First-principles data

| Crystal | Space group | Method | Computed E$_{CBM}$ − E$_{VBM}$ in the gapped spin channel [eV] |
|---|---|---|---|
| MnH₂Se₂ | C2/m | r²SCAN+rVV10 | 0.49 |
| Cs4Np3VS8 | R-3m | r²SCAN+rVV10 | 2.83 |